DFT results

cubic BP in #205 by r²SCAN → cell volume (Z = 8) 177.4 Å³
monoclinic LiMn₂I₆ in #12 by r2SCAN+rVV10 → cell volume (18 atoms) 589.3 Å³
orthorhombic Hf₂ZrN in #65 by HISS → cell volume 141.2 Å³, number of atoms in the cell 8, volume per atom 17.65 Å³
monoclinic Ca₆(Te₂O₆)(TeO₃)₂Br₄ in #12 by r²SCAN → cell volume 943.3 Å³, number of formula units Z 2, volume per atom 18.14 Å³
monoclinic H₂Sn₂SOI₂ in #8 by rVV10 → cell volume 396.4 Å³, number of atoms in the cell 16
triclinic WZn₃As₄ in #2 by r2SCAN+rVV10 → cell volume (80 atoms) 1534 Å³
B-type Er₂SiO₅ by r²SCAN → cell volume 830.1 Å³, number of atoms in the cell 64, volume per atom 12.97 Å³
tetragonal Mo₂RuNi in #139 by GGA-PBEsol → cell volume 108.2 Å³, number of formula units Z 2, volume per atom 13.53 Å³
hexagonal Ba₃NbSb₅ in #193 by r²SCAN → cell volume 594.9 Å³, number of formula units Z 2
orthorhombic Mg₂Zn₃S₅ in #44 by HSE → cell volume 419.6 Å³, number of formula units Z 2, volume per atom 20.98 Å³
RbMg4P3 in R-3m by r2SCAN+rVV10 → cell volume (hexagonal axes) 571.7 Å³, number of formula units Z 3, volume per atom 23.82 Å³
tetragonal SrCuN in #139 by r²SCAN → cell volume 439.7 Å³, number of formula units Z 8
BiPb2TaO6 in Fm-3m by GGA-PBEsol → cell volume (Z = 4) 623.4 Å³
triclinic Ba₅CaC₁₂O₁₂N₁₂ in #2 by r2SCAN+rVV10 → cell volume 537.6 Å³, number of formula units Z 1
rock-salt LaP in Fm-3m by PET-OMAD-S (machine-learned potential) → cell volume 215.4 Å³, number of formula units Z 4
triclinic AgMnInS₃ in #1 by r²SCAN → cell volume 141.2 Å³, number of formula units Z 1
orthorhombic CaLaCd₂Si₂ in #44 by HSE → cell volume 585.6 Å³, number of atoms in the cell 24, volume per atom 24.40 Å³
trigonal Na₂SnTeO₆ in #163 by r²SCAN → cell volume (Z = 2) 264.2 Å³, volume per atom 13.21 Å³
TaSbO4 in C2/c by r²SCAN → cell volume 328.6 Å³, number of atoms in the cell 24, volume per atom 13.69 Å³
orthorhombic CuC₂N₃ in #63 by r2SCAN+D3(BJ) → cell volume 308.1 Å³, number of atoms in the cell 24
monoclinic Hf₂ZrS₆ in #8 by r²SCAN → cell volume 409.9 Å³, number of atoms in the cell 18
orthorhombic Mg₂Ir₂LiZn₃ in #21 by DFT-LDA → cell volume 218.3 Å³, number of atoms in the cell 16
hexagonal HfNbC₂ in #187 by r²SCAN → cell volume 47.06 Å³, number of atoms in the cell 4, volume per atom 11.77 Å³
monoclinic PbSnSeTe in #10 by GGA-PBEsol → cell volume (8 atoms) 237.7 Å³
beta-cristobalite SiO₂ in #122 by BKS (force field) (remark: doubtful) → cell volume 203.2 Å³, number of formula units Z 4
tetragonal CaIrFeGe₂ in #119 by MS-B86bl (remark: doubtful) → cell volume 174.0 Å³, number of formula units Z 2
monoclinic IrBi₂ in #14 by MACE-MPA-0 (machine-learned potential) → cell volume 306.3 Å³, number of atoms in the cell 12, volume per atom 25.53 Å³
tetragonal La₂AuAl₇ in #115 by MACE-MPA-0 (machine-learned potential) → cell volume (10 atoms) 208.1 Å³, volume per atom 20.81 Å³
tetragonal TaTiSi₂P₂ in #99 by GGA-PBEsol → cell volume (6 atoms) 87.32 Å³
K3Re2OBr10 in I4/mmm by GGA-PBEsol → cell volume (32 atoms) 962.6 Å³
triclinic SrCa₇Ni₄ in #1 by GGA-PBEsol → cell volume 341.3 Å³, number of formula units Z 1
monoclinic HfSnO₄ in #8 by GGA-PBEsol → cell volume 343.6 Å³, number of atoms in the cell 24